Calculations on Pb4HgSTe4 (R-3m) with PET-OMat-S (machine-learned potential) yield a ΔEf of -0.34 eV per atom.
With r2SCAN meta-GGA, we obtain for CoAg3Al6 (P3m1) a ΔEf of -0.11 eV per atom.
With rev-vdW-DF2, we obtain for HfZr2S2Se4 (P3m1) a ΔEf of -1.48 eV per atom.
Calculations on Ca2Sb2O6(O2) (P-1) with r2SCAN meta-GGA yield a ΔEf of -2.05 eV per atom.
With DFT-LDA, we obtain for ordered ZrS0.5Se1.25Te0.25 (P3m1) (remark: doubtful: it includes the strain energy of another functional's geometry) a ΔEf of -1.43 eV per atom.
Calculations on GdPd2Ag (P4/mmm) with r2SCAN meta-GGA yield a ΔEf of -0.64 eV per atom.
Calculations on MnSeS (P3m1) (SL with (m, n) = (1, 1)) with rev-vdW-DF2 yield a ΔEf of -0.57 eV per atom.
Calculations on CaRh3Ge2 (P6/mmm) with r2SCAN meta-GGA yield a ΔEf of -0.76 eV per atom.
Calculations on CaNi4Sn2 (I4/mcm) with r2SCAN meta-GGA yield a ΔEf of -0.32 eV per atom.
In experiments on As2Te3 (C2/m), the formation enthalpy is -9 kcal/mol (298 K). Calculations on α-As2Te3 (C2/m) with DFT-LDA (remark: doubtful: it includes the strain energy of another functional's geometry) yield a ΔEf of 0.00 eV per atom.
Calculations on Ti3SnO8 (Immm) with r2SCAN meta-GGA yield a ΔEf of -2.92 eV per atom.
With r2SCAN+rVV10, we obtain for MgIn2Br3Cl (Immm) a ΔEf of -1.20 eV per atom.
Calculations on ordered ZnI2.5Cl0.5 (Pmma) with r2SCANh yield a ΔEf of -0.68 eV per atom.
With DFT-LDA, we obtain for Mo2RuPtSi2 (Pmc21) (1 + 1 superlattice) (remark: doubtful: it includes the strain energy of another functional's geometry) a ΔEf of -0.49 eV per atom.
With DFT (PBEsol), we obtain for iron(III) selenide (R-3) a ΔEf of -0.29 eV per atom.
With HSE06 hybrid DFT, we obtain for Cu2ScIn5P4S4 (I-42m) a ΔEf of -0.55 eV per atom.
With DFT (PBEsol), we obtain for K2NbO3F (I4mm) a ΔEf of -2.64 eV per atom.
Calculations on PbSnS3 (P4/mbm) with AM05 yield a ΔEf of -0.33 eV per atom.
Calculations on PdAu3Sn6 (P3m1) with r2SCAN meta-GGA yield a ΔEf of -0.17 eV per atom.
Calculations on ordered Hf0.5Ti1.5SnC3 (P3m1) with DFT (PBEsol) yield a ΔEf of 0.18 eV per atom.
With r2SCAN+U+rVV10, we obtain for ordered K0.5Li0.5FeBr4 (P-3) a ΔEf of -1.05 eV per atom.
Calculations on Ag2Bi2ZrO4Se2 (I4/mmm) with HSE06+D3(BJ) (remark: doubtful: it includes the strain energy of another functional's geometry) yield a ΔEf of -1.46 eV per atom.
Calculations on Mg3La3IrPd2 (P-62m) with PET-OMat-S (machine-learned potential) yield a ΔEf of -0.64 eV per atom.
Calculations on ScNbGe (I4/mmm) with HSE06 hybrid DFT (remark: doubtful: it includes the strain energy of another functional's geometry) yield a ΔEf of -0.73 eV per atom.